Simulation summary

r2SCAN+rVV10 predicts that BaCuScTe₃ in P2₁/m, No. 11 has an elastic constant C11 of 52.3 GPa, an elastic constant C12 of 30.3 GPa, an elastic constant C13 of 30.3 GPa, an elastic constant C22 of 89.2 GPa, an elastic constant C23 of 21.4 GPa and an elastic constant C33 of 75.6 GPa. HSE06 + spin-orbit coupling predicts that hole transport in calcite-type sodium nitrate (remark: The holes are so heavy that they may hop rather than move in bands, which the calculation assumes) has a thermopower S with 1e+18 carriers/cm³ at 600 K of 912 μV K⁻¹, a thermopower S with 1e+19 carriers/cm³ at 600 K of 713 μV K⁻¹, a thermopower S with 1e+20 carriers/cm³ at 600 K of 515 μV K⁻¹ and a thermopower S with 1e+21 carriers/cm³ at 600 K of 315 μV K⁻¹. HSE gives Ag₂HgSiS₄ in Pmn2₁, No. 31 an ε_inf of 6.01, a n of 2.45, a birefringence of 0.097, a reflectivity below the band gap of 0.177 and an electronic polarizability αe of 26.7 Å³ per formula unit. HSE predicts that a random alloy of Hf0.375Zr0.625O2 in Pbca has a calculated SOC-corrected band gap of 5.52 eV, a calculated smallest direct gap of 5.70 eV and a calculated bowing parameter b of the energy gap of 0.33 eV. r2SCAN + spin-orbit coupling gives hole transport in tantalum oxyphosphate in Pnma, No. 62 a thermopower S with 1e+18 carriers/cm³ at 600 K of 749 μV K⁻¹, a thermopower S with 1e+19 carriers/cm³ at 600 K of 551 μV K⁻¹, a thermopower S with 1e+20 carriers/cm³ at 600 K of 352 μV K⁻¹ and a thermopower S with 1e+21 carriers/cm³ at 600 K of 148 μV K⁻¹. r2SCAN with HSE06 band edges gives substitutional F on the O site in clinopyroxene magnesium metagermanate (frac. coords [0.12, 0.26, 0.12], Wyckoff symbol 8f) an emission FWHM at 300 K for hole capture in charge state 0 of 0.87 eV. DFT-LDA gives ordered Hg₀.₅Zn₀.₅S₀.₅Se₀.₅ in R3m, No. 160 (remark: without LO-TO splitting) a highest Γ-point phonon frequency of 310 cm-1. MACE-MPA-0 (machine-learned potential) gives Co₂Ag₃Cu₂ in C2/m, No. 12 a B0 of 107 GPa. GGA-PBEsol predicts that UMg15Hf15VB64 in P6/mmm has a crystal density of 7.15 g cm⁻³, an E_compound − E_competing phases of 58 meV/atom and a Fermi-level density of states of 0.22 per eV per atom. r²SCAN predicts that AuZn2Al6 in P-62m has a density of states N(E) averaged over approximately EF ± 0.2 eV of 0.248 states/eV per atom. r²SCAN predicts that YMg6Ti in P4/mmm has a PDOS(EF) of yttrium 4d orbitals per eV per atom of Y of 0.56 and a PDOS(EF) of titanium 3d orbitals per eV per atom of Ti of 0.50. r2SCAN+rVV10 gives C₉H₇FO₂S in P1̄, No. 2 a linear pressure coefficient of Eg of -169 meV/GPa, a calculated volume deformation potential of the band gap aV of 2.10 eV, a calculated aV (lowest direct gap) of 1.23 eV and an inverse volume compressibility of 12.4 GPa. PET-OMAD-S (machine-learned potential) gives ordered Ba₀.₅Ca₀.₅PdAl₂ in Amm2, No. 38 a B0 of 53 GPa. r²SCAN gives a H interstitial defect in VMo₇Ge₄Si₁₂ in P4/mmm, No. 123 a binding energy of a single interstitial H atom of -0.78 eV, a ΔV on adding one H atom of 2.9 Å^3 and a Δμ_tot of the cell upon incorporation of a single H atom of 0.00 Bohr magnetons. HSE predicts that Fe₅Al₃ in Im3̄m, No. 229 ((001) biaxial strain, ε∥ = +2%, ε⊥ = 0) has a net magnetic moment μ of 1.63 μ_B/atom. rVV10 predicts that a nanosheet of ordered GaSe₀.₂₅S₀.₇₅ in C2/m, No. 12 (thickness 1 layer) has a surface ionization potential of 6.19 eV.